crystal  symmetry  method  volume of the conventional unit cell (28 atoms) [Å³]
Th3P4-type N₄Ti₃  I-43d, #220  HSE06  251.7